| crystal | space group | system | method | Seebeck coefficient at 300 K and a carrier concentration of 1e+18 cm⁻³ [μV/K] | Seebeck coefficient at 300 K and a carrier concentration of 1e+19 cm⁻³ [μV/K] | Seebeck coefficient at 300 K and a carrier concentration of 1e+20 cm⁻³ [μV/K] | Seebeck coefficient at 300 K and a carrier concentration of 1e+21 cm⁻³ [μV/K] |
|---|---|---|---|---|---|---|---|
| barium indium gallium oxide Ba2InGaO5 | Imma | positive charge carriers (holes) | r2SCAN + spin-orbit coupling | 534 | 336 | 140 | 20 |